DFT results

| formula | space group | system | theory | remark | result |
|---|---|---|---|---|---|
| Y2Si2O7 | P21/m | Pm on Y's site, in the growth that favours it most | r2SCAN with HSE06 band edges | further charges may be stable | defect formation energy at the valence band maximum (q = 0) 0.05 eV |
| AgGa2AsSe2 | I-4m2 | O substitutional on As (O_As), in the growth that favours it most | r2SCAN+rVV10 with HSE06 band edges | - | defect formation energy at the valence band maximum (q = +1) 1.62 eV; defect formation energy at the valence band maximum (q = 0) 2.51 eV; defect formation energy at the valence band maximum (q = -1) 2.79 eV |
| CoSbS3 | Pnma | S vacancy defect (v_S), site 4c at 0.28 0.25 0.21, in the growth that favours it most | r2SCAN with HSE06 band edges | further charges may be stable | defect formation energy at the valence band maximum (q = 0) 1.23 eV; defect formation energy at the valence band maximum (q = -1) 2.01 eV |
| MoTeO6 | R-3 | N substitutional on O (N_O), in equilibrium with the phases into which the crystal would decompose | r2SCAN with HSE06 band edges | - | defect formation energy at the valence band maximum (q = +3) -1.17 eV; defect formation energy at the valence band maximum (q = +2) 0.69 eV; defect formation energy at the valence band maximum (q = -1) 6.61 eV |